Simulation summary

AsAuSn₂ (space group No. 166); r2SCAN meta-GGA; real part ε_1 of the complex permittivity for 633 nm light: -26; imaginary dielectric function ε_2(633 nm): 28